formula; symmetry; functional; electron occupation of the 5s subshell per antimony atom; Sb 5s-band center vs. VBM (occupied states) [eV]; electron occupation of the 5p subshell per antimony atom; Sb 5p-band center vs. VBM (occupied states) [eV]; electron occupation of the 3p subshell per silicon atom; Si 3p-band center vs. VBM (occupied states) [eV]
Sb₂Si₃O₉; P6₃/m; r2SCAN+rVV10; 1.6; -5.55; 1.4; -3.88; 0.9; -5.32